Computed values

amorphous Sn58Zn23In19 oxide was studied in r2SCAN+rVV10 (remark: a learned potential made the glass; this method failed its lab check; its conductivities tend to be low), where its AF thermal conductivity at 600 K equals 0.897 W/mK.

Within r2SCAN+rVV10, amorphous Si67La20Zr13 oxynitride with 35% N (remark: a learned potential made the glass; this method failed its lab check; its conductivities tend to be low) is found to have an AF thermal conductivity at 600 K of 0.933 W/mK.

amorphous Si<sub>0.69</sub>Al<sub>0.31</sub>O<sub>0.922</sub>N<sub>0.615</sub> was studied in r2SCAN+rVV10 (remark: a learned potential made the glass; this method failed its lab check; its conductivities tend to be low), where its AF thermal conductivity at 600 K equals 1.53 W/mK.

amorphous Y93Hf7 oxide was studied in r2SCAN+rVV10 (remark: a learned potential made the glass; this method failed its lab check; its conductivities tend to be low), where its AF thermal conductivity at 100 K equals 0.501 W/mK, its AF thermal conductivity at 150 K equals 0.684 W/mK, its AF thermal conductivity at 200 K equals 0.803 W/mK, its AF thermal conductivity at 250 K equals 0.880 W/mK, its AF thermal conductivity at 400 K equals 0.991 W/mK and its AF thermal conductivity at 500 K equals 1.02 W/mK.

amorphous 71.8SiO<sub>2</sub>·19.2Al<sub>2</sub>O<sub>3</sub>·9P<sub>2</sub>O<sub>5</sub> was studied in r2SCAN+rVV10 (remark: a learned potential made the glass; this method failed its lab check; its conductivities tend to be low), where its AF thermal conductivity at 100 K equals 0.450 W/mK, its AF thermal conductivity at 150 K equals 0.623 W/mK, its AF thermal conductivity at 200 K equals 0.744 W/mK, its AF thermal conductivity at 250 K equals 0.832 W/mK, its AF thermal conductivity at 400 K equals 0.990 W/mK and its AF thermal conductivity at 500 K equals 1.05 W/mK.

Within r2SCAN+rVV10, amorphous Ge30Te38Se32 (remark: a learned potential made the glass; this method failed its lab check; its conductivities tend to be low) is found to have an AF thermal conductivity at 100 K of 0.122 W/mK, an AF thermal conductivity at 150 K of 0.128 W/mK, an AF thermal conductivity at 200 K of 0.130 W/mK, an AF thermal conductivity at 250 K of 0.132 W/mK, an AF thermal conductivity at 400 K of 0.133 W/mK and an AF thermal conductivity at 500 K of 0.133 W/mK.

amorphous Al32Ge7Te61 oxide was studied in r2SCAN+rVV10 (remark: a learned potential made the glass; this method failed its lab check; its conductivities tend to be low), where its AF thermal conductivity at 600 K equals 0.626 W/mK.

amorphous 60ZnO·20SiO<sub>2</sub>·20WO<sub>3</sub> was studied in r2SCAN+rVV10 (remark: a learned potential made the glass; this method failed its lab check; its conductivities tend to be low), where its AF thermal conductivity at 600 K equals 0.679 W/mK.

Within r2SCAN+rVV10, amorphous Hf85Al15 oxide (remark: a learned potential made the glass; this method failed its lab check; its conductivities tend to be low) is found to have an AF thermal conductivity at 600 K of 0.994 W/mK.

Within r2SCAN+rVV10, amorphous Ti92La8 oxide (remark: a learned potential made the glass; this method failed its lab check; its conductivities tend to be low) is found to have an AF thermal conductivity at 600 K of 1.36 W/mK.

amorphous Si<sub>0.58</sub>Al<sub>0.42</sub>O<sub>0.632</sub>N<sub>0.772</sub> was studied in r2SCAN+rVV10 (remark: a learned potential made the glass; this method failed its lab check; its conductivities tend to be low), where its AF thermal conductivity at 100 K equals 0.498 W/mK, its AF thermal conductivity at 150 K equals 0.790 W/mK, its AF thermal conductivity at 200 K equals 1.01 W/mK, its AF thermal conductivity at 250 K equals 1.18 W/mK, its AF thermal conductivity at 400 K equals 1.46 W/mK and its AF thermal conductivity at 500 K equals 1.56 W/mK.

Within r2SCAN+rVV10, amorphous 33.3In<sub>2</sub>O<sub>3</sub>·40MgO·26.7WO<sub>3</sub> (remark: a learned potential made the glass; this method failed its lab check; its conductivities tend to be low) is found to have an AF thermal conductivity at 600 K of 0.795 W/mK.

amorphous Ti73Bi27 oxide was studied in r2SCAN+rVV10 (remark: a learned potential made the glass; this method failed its lab check; its conductivities tend to be low), where its AF thermal conductivity at 100 K equals 0.404 W/mK, its AF thermal conductivity at 150 K equals 0.593 W/mK, its AF thermal conductivity at 200 K equals 0.733 W/mK, its AF thermal conductivity at 250 K equals 0.834 W/mK, its AF thermal conductivity at 400 K equals 0.996 W/mK and its AF thermal conductivity at 500 K equals 1.05 W/mK.

amorphous 67TiO<sub>2</sub>·33GeO<sub>2</sub> was studied in r2SCAN+rVV10 (remark: a learned potential made the glass; this method failed its lab check; its conductivities tend to be low), where its AF thermal conductivity at 600 K equals 1.07 W/mK.

amorphous Si<sub>36.36</sub>N<sub>18.18</sub>O<sub>45.45</sub> was studied in r2SCAN+rVV10 (remark: a learned potential made the glass; the cells have voids; this method failed its lab check; its conductivities tend to be low), where its AF thermal conductivity at 100 K equals 0.426 W/mK, its AF thermal conductivity at 150 K equals 0.630 W/mK, its AF thermal conductivity at 200 K equals 0.779 W/mK, its AF thermal conductivity at 250 K equals 0.889 W/mK, its AF thermal conductivity at 400 K equals 1.09 W/mK and its AF thermal conductivity at 500 K equals 1.16 W/mK.

Within r2SCAN+rVV10, amorphous Ge<sub>29</sub>Si<sub>30</sub>Se<sub>22</sub>S<sub>19</sub> (remark: a learned potential made the glass; this method failed its lab check; its conductivities tend to be low) is found to have an AF thermal conductivity at 100 K of 0.197 W/mK, an AF thermal conductivity at 150 K of 0.220 W/mK, an AF thermal conductivity at 200 K of 0.231 W/mK, an AF thermal conductivity at 250 K of 0.237 W/mK, an AF thermal conductivity at 400 K of 0.244 W/mK and an AF thermal conductivity at 500 K of 0.246 W/mK.

Within r2SCAN+rVV10, amorphous As35Te53S12 (remark: a learned potential made the glass; this method failed its lab check; its conductivities tend to be low) is found to have an AF thermal conductivity at 600 K of 0.132 W/mK.

Within r2SCAN+rVV10, amorphous 74SnO<sub>2</sub>·15.6Ga<sub>2</sub>O<sub>3</sub>·10.4MgO (remark: a learned potential made the glass; this method failed its lab check; its conductivities tend to be low) is found to have an AF thermal conductivity at 100 K of 0.437 W/mK, an AF thermal conductivity at 150 K of 0.590 W/mK, an AF thermal conductivity at 200 K of 0.697 W/mK, an AF thermal conductivity at 250 K of 0.772 W/mK, an AF thermal conductivity at 400 K of 0.891 W/mK and an AF thermal conductivity at 500 K of 0.927 W/mK.

Within r2SCAN+rVV10, amorphous 58.8TiO<sub>2</sub>·17.6Ta<sub>2</sub>O<sub>5</sub>·23.5ZrO<sub>2</sub> (remark: a learned potential made the glass; this method failed its lab check; its conductivities tend to be low) is found to have an AF thermal conductivity at 100 K of 0.412 W/mK, an AF thermal conductivity at 150 K of 0.592 W/mK, an AF thermal conductivity at 200 K of 0.727 W/mK, an AF thermal conductivity at 250 K of 0.826 W/mK, an AF thermal conductivity at 400 K of 0.993 W/mK and an AF thermal conductivity at 500 K of 1.05 W/mK.

Within r2SCAN+rVV10, amorphous Ge39Te33Se28 (remark: a learned potential made the glass; this method failed its lab check; its conductivities tend to be low) is found to have an AF thermal conductivity at 600 K of 0.145 W/mK.

Within r2SCAN+rVV10, amorphous Zn71Ga15W14 oxide (remark: a learned potential made the glass; this method failed its lab check; its conductivities tend to be low) is found to have an AF thermal conductivity at 100 K of 0.416 W/mK, an AF thermal conductivity at 150 K of 0.526 W/mK, an AF thermal conductivity at 200 K of 0.598 W/mK, an AF thermal conductivity at 250 K of 0.647 W/mK, an AF thermal conductivity at 400 K of 0.723 W/mK and an AF thermal conductivity at 500 K of 0.746 W/mK.

amorphous Si<sub>0.81</sub>Zr<sub>0.19</sub>O<sub>0.528</sub>N<sub>0.981</sub> was studied in r2SCAN+rVV10 (remark: a learned potential made the glass; this method failed its lab check; its conductivities tend to be low), where its AF thermal conductivity at 600 K equals 1.27 W/mK.

amorphous As17Ge11Si10Se62 was studied in r2SCAN+rVV10 (remark: a learned potential made the glass; this method failed its lab check; its conductivities tend to be low), where its AF thermal conductivity at 100 K equals 0.124 W/mK, its AF thermal conductivity at 150 K equals 0.132 W/mK, its AF thermal conductivity at 200 K equals 0.136 W/mK, its AF thermal conductivity at 250 K equals 0.138 W/mK, its AF thermal conductivity at 400 K equals 0.140 W/mK and its AF thermal conductivity at 500 K equals 0.141 W/mK.

amorphous Si80Ge12P8 oxide was studied in r2SCAN+rVV10 (remark: a learned potential made the glass; the cells have voids; this method failed its lab check; its conductivities tend to be low), where its AF thermal conductivity at 600 K equals 0.950 W/mK.